First-principles data

Compound; Functional; Remark; Result
BaMg₂Bi₂(0001) (P3̄m1)/NbFeSb(100) (F4̄3m) interface, coincidence cell 2; r²SCAN+rVV10; -; "W_sep 1.60 J m-2; minimum atom–atom distance between film and substrate 2.58 Å; dipole-induced potential shift at the interface -0.262 eV"
VH₂(111) (Fm3̄m)/Pt₂Te₃(0001) (R3̄m) interface; r²SCAN+rVV10; -; "W_sep 0.650 J m-2; minimum atom–atom distance between film and substrate 2.37 Å; contact potential difference -0.127 eV"
InGaSb₂(100) (P4̄m2) [zincblende (110)]/ZnSe(110) (F4̄3m) interface; r²SCAN+rVV10; -; "W_sep 0.37 J m-2; minimum atom–atom distance between film and substrate 2.58 Å; dipole-induced potential shift at the interface -0.33 eV"
I-43d Cu15Si4(100) on Cmcm SnSe(010); r²SCAN+rVV10; this method failed a lab check: work of separation; W_sep 0.954 J m-2
PbF₂(110) (Fm3̄m)/InAs(110) (F4̄3m) interface; r²SCAN+rVV10; -; "W_sep 0.765 J m-2; minimum atom–atom distance between film and substrate 2.14 Å; dipole-induced potential shift at the interface -1.07 eV"
BP(110) (F4̄3m)/BeTe(110) (F4̄3m) interface; r²SCAN+rVV10; -; "W_sep 0.92 J m-2; minimum atom–atom distance between film and substrate 2.03 Å; dipole-induced potential shift at the interface 1.04 eV"
P63/mmc Tl(0001) on P63/mmc Tm(0001); r²SCAN+rVV10; -; "W_sep 2.08 J m-2; minimum atom–atom distance between film and substrate 3.26 Å; contact potential difference 0.161 eV"
I-42m Cu2ZnGeS4(001) on Cm AlGa3N4(010) [wurtzite (11-20)]; r²SCAN+rVV10; -; "W_sep 1.26 J m-2; minimum atom–atom distance between film and substrate 1.94 Å; dipole-induced potential shift at the interface -0.57 eV"
MnIr(101) (P4/mmm)/TmTl(111) (Pm3̄m) interface; r²SCAN+rVV10; -; "W_sep 3.10 J m-2; minimum atom–atom distance between film and substrate 2.78 Å; contact potential difference 0.858 eV"
Ta(111) (Im3̄m)/GaGeTe(0001) (R3̄m) interface; r²SCAN+rVV10; this method failed a lab check: work of separation; W_sep 1.63 J m-2
MgCu₂(100) (Fd3̄m)/Ni₂Si(001) (Pnma) interface; r²SCAN+rVV10; -; "W_sep 3.42 J m-2; minimum atom–atom distance between film and substrate 2.34 Å; contact potential difference -0.487 eV"
Fm-3m NbN(100) on F-43m GaP(110); r²SCAN+rVV10; this method failed a lab check: work of separation; W_sep 1.21 J m-2
Au(111) (Fm3̄m)/Ta₂Si(211) (I4/mcm) interface, coincidence cell 2; r²SCAN+rVV10; -; "W_sep 3.24 J m-2; minimum atom–atom distance between film and substrate 2.38 Å; contact potential difference 0.838 eV"
P4/nmm PaAs2(001) on P63/mmc Nb4AlC3(0001); r²SCAN+rVV10; -; "W_sep 3.32 J m-2; minimum atom–atom distance between film and substrate 2.63 Å; contact potential difference 0.02 eV"
Cr₂AlC(0001) (P6₃/mmc)/CuSe₂(010) (Pnnm) interface; r²SCAN+rVV10; -; "W_sep 3.42 J m-2; minimum atom–atom distance between film and substrate 2.33 Å; contact potential difference -0.51 eV"
CaO₂H₂(0001) (P3̄m1)/ZnO(0001)A (P6₃mc) interface, coincidence cell 2; r²SCAN+rVV10; -; "W_sep 1.20 J m-2; minimum atom–atom distance between film and substrate 1.50 Å; dipole-induced potential shift at the interface -2.94 eV"